Computed values

## HfRu3B (Pm-3m)
r2SCAN meta-GGA results
real part of the dielectric constant at a wavelength of 633 nm: 15
dielectric loss factor ε″ at 633 nm wavelength: 12

## LaRuSi (P4/nmm), neutral Si vacancy, Si-rich
r2SCAN meta-GGA results
unrelaxed E_form: 4.35 eV
variation of the total magnetic moment: 0.0 μB